Computed values

crystal	symmetry	method	remark	ΔH<sub>f</sub> [eV per atom]	experimental value
klockmannite CuSe	P6<sub>3</sub>/mmc	DFT (r2SCAN)	-	-0.18	formation enthalpy = -39.5 kJ/mol (α, 298.15 K, direct synthesis calorimetry)
Hf<sub>2</sub>Pt<sub>2</sub>S<sub>6</sub>TeSe	P1	HSE06+D3(BJ)	doubtful: it includes the strain energy of another functional's geometry	-1.06	-